First-principles data

Li4CrPaO6 (C2, No. 5) / r²SCAN+U / energy separation to the next valence band of the same spin 0.04 eV
BaFe2S3 (Pm, No. 6) / r2SCAN / energy separation to the next valence band of the same spin 0.00 eV
AgRuF6 (F-43m, No. 216) / r2SCAN / energy separation to the next valence band of the same spin 0.00 eV
barium superoxide (C2, No. 5) / r2SCAN / energy separation to the next valence band of the same spin 0.23 eV
Ba3TiMo2O9 (C2, No. 5) / r²SCAN+U / energy separation to the next valence band of the same spin 0.01 eV
RaAgF4 (I4/mcm, No. 140) / r2SCAN / energy separation to the next valence band of the same spin 0.00 eV
RbGd2CuSeS3 (Cmcm, No. 63) / r2SCAN / energy separation to the next valence band of the same spin 0.07 eV
Rb2LaNpTe4 (P2/m, No. 10) / r²SCAN+rVV10 / energy separation to the next valence band of the same spin 0.08 eV
CsGdBeS3 (Cmcm, No. 63) / r²SCAN+rVV10 / energy separation to the next valence band of the same spin 0.00 eV
BaMn(PO4)2 (C2/m, No. 12) / r²SCAN+U / energy separation to the next valence band of the same spin 0.01 eV
BeFe2PaO6 (P1, No. 1) / r²SCAN+U / energy separation to the next valence band of the same spin 1.12 eV
CsMnSb (P4/nmm) / r²SCAN+rVV10 / energy separation to the next valence band of the same spin 0.00 eV
Sr3Ca5Mn8O24 (P4/mmm) / r²SCAN+U / energy separation to the next valence band of the same spin 0.00 eV
PbBi2NiO6 (R3, No. 146) / r²SCAN+U / energy separation to the next valence band of the same spin 0.03 eV
Y6CoCl10 (P-1, No. 2) / r²SCAN+rVV10 / energy separation to the next valence band of the same spin 0.12 eV
orthorhombic Ca3Mn2O7 (Cmc21, No. 36) / r²SCAN+U / energy separation to the next valence band of the same spin 0.00 eV
RaW(PO4)2 (C2/m) / r²SCAN+U / energy separation to the next valence band of the same spin 0.39 eV
Fe2(HPO3)F2 (Pnma) / r²SCAN+U / energy separation to the next valence band of the same spin 0.00 eV
KHgPdCl6 (C2, No. 5) / r²SCAN+rVV10 / energy separation to the next valence band of the same spin 0.64 eV
CsTiBr3 (C2/m, No. 12) / r²SCAN+U+rVV10 / energy separation to the next valence band of the same spin 0.01 eV
Rb6PuO6 (R-3, No. 148) / r2SCAN / energy separation to the next valence band of the same spin 0.82 eV / ΔE to VB top of opposite spin 1.35 eV
AgRhF7 (Pnma, No. 62) / r2SCAN / energy separation to the next valence band of the same spin 0.03 eV
Sr2NiTeO6 (Fm-3m, No. 225) / r²SCAN+U / energy separation to the next valence band of the same spin 0.00 eV
WO(PO4) (C2/c, No. 15) / r²SCAN+U / energy separation to the next valence band of the same spin 0.00 eV